{"formula": "PtEu2BaO5", "sg": "P-4b2", "xc": "r²SCAN", "Pt 5d orbital occupancy per atom": 8.2, "DOS-weighted average of E − EF over occupied Pt 5d states [eV]": -2.99, "O 2p orbital occupancy per atom": 4.9, "DOS-weighted average of E − EF over occupied O 2p states [eV]": -3.11}
{"formula": "NH4BH4", "sg": "Pma2", "xc": "r2SCAN+rVV10", "N 2p orbital occupancy per atom": 4.2, "barycentre of the filled part of the N 2p band referenced to the valence band edge Ev [eV]": -7.63, "H 1s orbital occupancy per atom": 0.7, "barycentre of the filled part of the H 1s band referenced to the valence band edge Ev [eV]": -4.04, "B 2p orbital occupancy per atom": 2.9, "barycentre of the filled part of the B 2p band referenced to the valence band edge Ev [eV]": -1.05}